Simulation summary

With r²SCAN+rVV10 with HSE06 band edges, we obtain for the Mo(110)–zircon-type YPO4(100) interface an electron barrier of 3.34 eV.
Calculations on monoclinic F3P in #7 (no spin) with r²SCAN+rVV10 yield a density of 2.25 g/cm³ and a cohesive energy of 4.04 eV/atom.
With r²SCAN, we obtain for CaCu2Al in P63/mmc (on the lattice of BaCu2Al) a mean distance to the nearest neighbour of 2.655 Å and a mean distance from the Ca site to its 14 nearest neighbours of 3.610 Å.
With r²SCAN, we obtain for the (11-20) surface of GdCo in P63/mmc a work function of 3.59 eV.
With r²SCAN+rVV10, we obtain for Ba2P2S6 in P21/c a distance to the next valence band of 0.00 eV.
Calculations on tetragonal Mo-Mn-Pt compound MoMnPt6 in #123 with r²SCAN yield a shear modulus of 104 GPa, a Young's modulus of 274 GPa, a Poisson ratio of 0.32, a density of 18.1 g/cm³, a hydrostatic bulk modulus of 250 GPa and a universal anisotropy index of 0.36.
Calculations on TiAuZnAl in F-43m with HSE03+SOC yield a lowest optical phonon at the zone centre (negative if imaginary) of 99.99 cm⁻¹.
With GGA-PBEsol, we obtain for tetragonal lanthanum silver oxide (LaAgO) in #129 a lowest optical phonon at the zone centre (negative if imaginary) of 44.27 cm⁻¹.